{"compound": "InBiSe2", "space_group": "R3m", "system": "+1.5% [1-100] uniaxial strain", "method": "DFT (LDA)", "elastic strain energy [meV atom⁻¹]": 0.820, "uniaxial tensile stress (negative in compression) [GPa]": 0.649}
{"compound": "GaAl2N3", "space_group": "P4/nmm", "system": "biaxially strained by +1.2% in the (110) plane", "method": "DFT-PBEsol", "elastic strain energy [meV atom⁻¹]": 3.123, "half-trace of the in-plane stress tensor (compression negative) [GPa]": 4.815}